Computed values

When VW on amorphous ZrO2 is calculated with DFT (r2SCAN) (remark: a learned potential made the glass; this method failed a lab check: effective work function on HfO₂), the effective work function (EWF) is 3.900 eV. When rhodium triammine trichloride in P2_1/m, #11 is calculated with hybrid DFT (HSE06), the calculated min. direct gap is 4.38 eV and the calculated band gap with SOC is 4.34 eV.